We ran r²SCAN on Zr2ON2 in Ibca and found that its unit cell volume (80 atoms) is 1042 Å³.
We ran PET-OMat-S+D3(BJ) (machine-learned potential) on vanadyl arsenate in Pmn2_1, orthorhombic and found that its unit cell volume is 185.5 Å³ and its number of formula units Z is 2.
When CoFe3Ni3 in Cm, monoclinic is calculated with EAM (force field), the volume of the unit cell is 157.3 Å³, the number of atoms in the cell is 14 and the volume per atom is 11.23 Å³.
When C10H9AuBrNS in P-1 is calculated with r2SCAN+rVV10, the unit-cell volume (Z = 2) is 534.5 Å³.
When BiSn4 in P2_1/c, monoclinic is calculated with r2SCAN+rVV10, the conventional cell volume is 286.5 Å³ and the number of formula units Z is 2.
We ran r²SCAN on D019 Ir3W and found that its unit cell volume (8 atoms) is 115.5 Å³.
When BiPSeSr4 in I4mm, tetragonal is calculated with MACE-MPA-0+D3(BJ) (machine-learned potential), the cell volume V (Z = 2) is 504.2 Å³.
When alpha-germanium telluride is calculated with rev-vdW-DF2, the unit cell volume (hexagonal axes) is 165.5 Å³ and the number of atoms in the cell is 6.
We ran optB86b-vdW on Ba5Pb2Te4 in R-3m, rhombohedral and found that its unit cell volume (hexagonal axes, Z = 3) is 1354 Å³.
We ran r²SCAN on Mo3Se2S2 in P1 and found that its cell volume V is 285.2 Å³ and its number of formula units Z is 2.
We ran r²SCAN on inverse spinel iron orthotitanate in Imma, orthorhombic and found that its unit cell volume (28 atoms) is 303.2 Å³ and its volume per atom is 10.83 Å³.
We ran r²SCAN on BaIn2Mg2N4 in I4_1/a, tetragonal and found that its unit cell volume (72 atoms) is 1107 Å³ and its volume per atom is 15.38 Å³.